[r2SCAN+D3(BJ)] WMoS2Se2 (P-6m2, no. 187): electron band mass = 0.42 mₑ
[PET-OMAD-S (machine-learned potential)] PbGe2Si5 (I-42m, no. 121): single-crystal elastic constant C44 = 49.29 GPa, Hill-averaged Poisson ratio = 0.272, vL (polycrystal) = 5.173 km/s, speed of sound (shear waves, polycrystal) = 2.894 km/s, Debye temperature from elastic constants = 339.2 K
[r²SCAN] cristobalite-type boron phosphate: temperature coefficient of the valence band edge at room temperature (fixed lattice) = 0.45 meV/K, zero-point shift ΔE_VBM without lattice expansion = 640 meV, electron–phonon renormalisation of the valence band maximum at room temperature with fixed lattice parameters = 708 meV
[r2SCAN+rVV10] amorphous Sb8As6Te86 (remark: a learned potential made the glass; this method failed its lab check; its conductivities tend to be low): Allen–Feldman thermal conductivity κAF at T = 100 K = 0.137 W/mK, Allen–Feldman thermal conductivity κAF at T = 150 K = 0.142 W/mK, Allen–Feldman thermal conductivity κAF at T = 200 K = 0.143 W/mK, Allen–Feldman thermal conductivity κAF at T = 250 K = 0.144 W/mK, Allen–Feldman thermal conductivity κAF at T = 400 K = 0.145 W/mK, Allen–Feldman thermal conductivity κAF at T = 500 K = 0.145 W/mK
[r2SCAN with spin–orbit coupling] Cu2Al2Se3S (C2, no. 5), electrons as charge carriers: Seebeck coefficient S at room temperature and doping concentration 1e+18 cm⁻³ = -277 μV/K, Seebeck coefficient S at room temperature and doping concentration 1e+19 cm⁻³ = -110 μV/K, Seebeck coefficient S at room temperature and doping concentration 1e+20 cm⁻³ = -31 μV/K
[LDA] FeCo3Pd3 (Imm2, no. 44), at 12 GPa: magnetization M = 1.26 μB per atom
[r²SCAN] Pt3CrO8 (P6_3mc, no. 186), at 600 K: force from third-order IFCs as % of that from second-order IFCs at classical thermal displacements = 17, 4ph percentage of the scattering rate of heat-carrying modes = 4, 100 × κC/(κP + κC) = 3
[r²SCAN] Mg3HfPt12 (P4/mmm, no. 123): number of 5d electrons per hafnium atom in filled states = 3.0, centroid of the occupied Hf 5d PDOS (EF = 0) = -3.80 eV, number of 5d electrons per platinum atom in filled states = 9.0, centroid of the occupied Pt 5d PDOS (EF = 0) = -3.37 eV
[PBEsol] Ca3Cu3Ga6Sn2Si (C2): electronic DOS in a window of about ±0.4 eV centered on the Fermi energy = 0.244 states/eV per atom
[r²SCAN] YAgAu6 (C2/m): Y 4d PDOS at EF (states/eV/Y atom) = 0.66, Ag 4d PDOS at EF (states/eV/Ag atom) = 0.044, Au 5d PDOS at EF (states/eV/Au atom) = 0.083
[r2SCAN+rVV10] Fd-3m SrPd2(111) on I-42d CuAlS2(103) (remark: this method failed a lab check: work of separation): ideal work of separation (W_sep) = 1.73 J m-2
[r²SCAN] Y5In4Al (P4/mmm, no. 123) (remark: metallic, and in good metals electrons carry most of the heat): K/μ = 2.58, longitudinal sound velocity vL = 3.98 km/s, transverse sound velocity = 2.01 km/s, mean acoustic wave velocity = 2.26 km/s, Debye temperature = 227 K, minimum lattice thermal conductivity = 0.51 W/mK
[r2SCAN+rVV10] La6Pt2Se3S (C2/m, no. 12): plasma frequency = 1.86 eV, root mean square (RMS) electron velocity on the Fermi surface = 2.28 ×10⁵ m/s, ρ·λ = 36.4 ×10⁻¹⁶ Ω m², lowest free-carrier plasma energy = 1.48 eV, maximum Drude plasma frequency = 2.23 eV, resistivity–mean free path product along the best axis = 27.7 ×10⁻¹⁶ Ω m²
[r²SCAN] Rb2KReO4 (I-4, no. 82): splitting of the top two valence bands = 1.64 eV
[HSE06] CdZn3Te4 (P-43m), Cd 3d5/2 core level: EB measured from E_VBM = 402.20 eV
[r²SCAN] MgYCuP2(11-20) (P3m1, no. 156), 4.0 Å film: surface ionisation energy = 4.23 eV
[r2SCAN+rVV10] LuOBr (P4/nmm), at 600 K: median free path of the heat carriers = 2.9 nm, median group velocity vg of the heat carriers = 2.3 km/s, median τph (heat carriers) = 1.8 ps
[r²SCAN] Sc2TaB6 (P6/mmm, no. 191): N(EF) including spin-orbit coupling = 0.17 per eV per atom, cohesive energy per atom with spin-orbit coupling (SOC) = 6.81 eV per atom
[r2SCAN with HSE06 band edges] triclinic silver dimolybdate, Cl-on-O substitution (ClO), site 2i at 0.17 0.05 0.67: ZPL energy for hole capture by the 0 charge state = 2.19 eV, relaxation energy E_rel (hole capture, initial charge 0) = 0.68 eV, average phonon energy ⟨ħω⟩ for hole trapping at a defect of charge 0 = 63 meV, lower bound on the HR factor for hole capture at charge 0 = 10.9, classical NMP hole-capture barrier (initial charge state 0) = 0.84 eV, luminescence band maximum for radiative capture of a hole by the defect with charge 0 = 1.51 eV
[HSE06] Al2Ge2O7 (C2/c, no. 15), N-on-O substitution (NO), site 8f at 0.1 0.08 0.1: (3+/2+) thermodynamic transition level above the valence band edge = 0.90 eV, (3+/2+) thermodynamic transition level below the conduction band edge = 4.72 eV, (2+/+) thermodynamic transition level above the valence band edge = 1.14 eV, (2+/+) thermodynamic transition level below the conduction band edge = 4.48 eV, (+/0) thermodynamic transition level above the valence band edge = 1.74 eV, (+/0) thermodynamic transition level below the conduction band edge = 3.88 eV
[r²SCAN] Ti3PdO (I4/mcm): real permittivity ε′ at 633 nm = -0.32, imaginary permittivity ε″ at 633 nm = 17
[PET-OMat-S (machine-learned potential)] K2LiP (R3m, no. 160) (remark: doubtful: it relaxed to a cell whose proportions differ from the given one's by over 8%): Voigt–Reuss–Hill shear modulus = 7.94 GPa, E_Hill = 18.92 GPa, single-crystal elastic constant C11 = 35.54 GPa, single-crystal elastic constant C12 = 10.44 GPa, single-crystal elastic constant C13 = 3.38 GPa, single-crystal elastic constant C33 = 8.93 GPa
[r²SCAN] Sr5Ga3 (I4/mcm, no. 140): fractional change in magnetic moment per fractional change in volume = 0.19, modulus of hydrostatic compression = 25.5 GPa
[HSE06] ZnAlBS4 (I-4): calculated Eg (direct) = 4.11 eV, calculated band gap including spin-orbit coupling = 4.07 eV
[r²SCAN] Y2Pd3Ge4 (Cmce, no. 64): ε2^inter(3 eV) = 11, ε2^inter(5 eV) = 8.7
[HSE06] NaLa6OsI12 (R-3, no. 148): calculated energy band gap = 1.15 eV
[r²SCAN] cubic cesium tin trichloride (Pm-3m, no. 221): cohesive energy = 3.18 eV per atom
[r2SCAN with HSE06 band edges] film of Hf3Si2 on CdSe(0001) (remark: this method failed a lab check: a barrier's change between two contacts on one III–V crystal; this method failed a lab check: a barrier's change between two nitrides or other such compounds on Si or Ge): barrier height ΦBn = -0.516 eV, barrier height ΦBp = 1.93 eV
[r²SCAN] AlZr4N3 (P6_3/mmc, no. 194): ⟨q_Bader⟩(Al) = -0.93 e, ⟨q_Bader⟩(Zr) = 1.70 e, ⟨q_Bader⟩(N) = -1.96 e
[r2SCAN+rVV10] orthorhombic TiSi(001) on top of orthorhombic Cd2GeAs4(100) (remark: this method failed a lab check: work of separation): ideal work of separation (W_sep) = 1.66 J m-2
[r²SCAN] BeSiAs2 (Pna21), (110) surface: surface ionisation energy = 5.20 eV
[r²SCAN] V5Ru6Rh (Immm, no. 71): ε2^inter(0.5 eV) = 89, ε2^inter(0.75 eV) = 62, ε2^inter(1 eV) = 53, ε2^inter(1.25 eV) = 48, ε2^inter(1.5 eV) = 49, ε2^inter(2 eV) = 50